First-principles data

formula & space group & method & result \\
\hline
Sr2Pd3As5 & Ibam & r2SCAN & strontium electric field gradient (Vzz) 3.09 ×10²¹ V/m²; quadrupole asymmetry parameter for strontium 0.76; unsigned quadrupole coupling constant (QCC) of Sr 22.8 MHz; Sr NQR frequency ν_NQR (highest line) 3.61 MHz \\
La2Pt4B & P21/m & r2SCAN & boron electric field gradient (Vzz) -0.74 ×10²¹ V/m²; quadrupole asymmetry parameter for boron 0.87; unsigned quadrupole coupling constant (QCC) of B 0.726 MHz; B NQR frequency ν_NQR (highest line) 0.406 MHz \\
RaPbB2O6 & R-3 & r2SCAN & radium electric field gradient (Vzz) -28.1 ×10²¹ V/m²; quadrupole asymmetry parameter for radium 0.00; lead electric field gradient (Vzz) 1.29 ×10²¹ V/m²; quadrupole asymmetry parameter for lead 0.00; boron electric field gradient (Vzz) 2.69 ×10²¹ V/m²; quadrupole asymmetry parameter for boron 0.00 \\
Ga5PtSc & P4/mmm & r2SCAN & scandium electric field gradient (Vzz) -0.54 ×10²¹ V/m²; quadrupole asymmetry parameter for scandium 0.00; unsigned quadrupole coupling constant (QCC) of Sc 2.85 MHz; Sc NQR frequency ν_NQR (highest line) 0.611 MHz \\
RhFe4 & I4/mmm & r2SCAN & rhodium electric field gradient (Vzz) 0.99 ×10²¹ V/m²; quadrupole asymmetry parameter for rhodium 0.00 \\
InMg4Sr & Pmma & r2SCAN & strontium electric field gradient (Vzz) 3.31 ×10²¹ V/m²; quadrupole asymmetry parameter for strontium 0.34; unsigned quadrupole coupling constant (QCC) of Sr 24.4 MHz; Sr NQR frequency ν_NQR (highest line) 4.03 MHz; indium electric field gradient (Vzz) -6.60 ×10²¹ V/m²; quadrupole asymmetry parameter for indium 0.13 \\
Ir2Rh3Ca2B4 & Fmmm & r2SCAN & calcium electric field gradient (Vzz) -2.82 ×10²¹ V/m²; quadrupole asymmetry parameter for calcium 0.84; unsigned quadrupole coupling constant (QCC) of Ca 2.78 MHz; Ca NQR frequency ν_NQR (highest line) 0.551 MHz; boron electric field gradient (Vzz) 0.71 ×10²¹ V/m²; quadrupole asymmetry parameter for boron 0.39 \\
Sn2FeTa6 & P-62m & r2SCAN & iron electric field gradient (Vzz) 2.71 ×10²¹ V/m²; quadrupole asymmetry parameter for iron 0.00; tin electric field gradient (Vzz) 8.93 ×10²¹ V/m²; quadrupole asymmetry parameter for tin 0.00 \\